Calculated properties

## GdIn2O4 (Cm)
PET-OMat, harmonic, on a structure that the potential relaxed and DFT didn't results
ratio of the lowest phonon gap's upper edge to its lower (1 if there is no gap) by a learned potential: 1
zero-point energy by a learned potential: 50.5 meV per atom
vibrational entropy at 298 K by a learned potential: 177.8 J/(mol K)

## intermetallic CsTlPb (Cm)
r2SCAN meta-GGA results
isochoric heat capacity (50 K): 61.2 J/(mol K)
isochoric heat capacity (100 K): 70.8 J/(mol K)
isochoric heat capacity (200 K): 73.8 J/(mol K)
isochoric heat capacity (298 K): 74.4 J/(mol K)
isochoric heat capacity (600 K): 74.7 J/(mol K)
isochoric heat capacity (1000 K): 74.7 J/(mol K)

## intermetallic YSc2Cu2Ga2 (R-3m)
r2SCAN meta-GGA results
energy above hull: 71 meV/atom
cohesive energy: 4.14 eV/atom
states at Fermi level: 0.30 per eV per atom
unenhanced Sommerfeld coefficient: 4.90 mJ/(mol K²)
density: 5.53 g/cm³

## Sc2O2Te (P-3m1)
DFT (PBEsol) results
lowest optical phonon at the zone centre (negative if imaginary): 120.1 cm⁻¹
mean linear thermal expansion coefficient at 300 K: 10.32 10⁻⁶/K
thermal expansion coefficient across the c axis at 300 K: 9.689 10⁻⁶/K
thermal expansion coefficient along the c axis at 300 K: 11.58 10⁻⁶/K
mean Grüneisen parameter at 300 K: 1.642
heat capacity at constant pressure at 300 K: 107.75 J/(mol K)

## YCoSi2 (Cmcm)
r2SCAN meta-GGA results
isochoric heat capacity (50 K): 16.8 J/(mol K)
isochoric heat capacity (100 K): 46.8 J/(mol K)
isochoric heat capacity (200 K): 78.0 J/(mol K)
isochoric heat capacity (298 K): 88.8 J/(mol K)
isochoric heat capacity (600 K): 96.8 J/(mol K)
isochoric heat capacity (1000 K): 98.8 J/(mol K)

## gadolinium iridium silicide GdIrSi3 (I4mm)
r2SCAN meta-GGA results
energy above hull: 0.0 meV/atom
cohesive energy: 5.86 eV/atom
states at Fermi level: 0.27 per eV per atom
unenhanced Sommerfeld coefficient: 3.15 mJ/(mol K²)
density: 8.38 g/cm³
formation energy with spin-orbit coupling: -0.825 eV/atom

## SrLaNiO4 (I4mm), (100) surface, 5.7 Å film
PBEsol+DMFT results
electronic heat capacity coefficient γ: 15.330 mJ/(mol K²)

## intermetallic LaCoAl6 (P4/mmm)
r2SCAN meta-GGA results
energy above hull: 59 meV/atom
cohesive energy: 4.15 eV/atom
states at Fermi level: 0.39 per eV per atom
unenhanced Sommerfeld coefficient: 7.44 mJ/(mol K²)
density: 4.03 g/cm³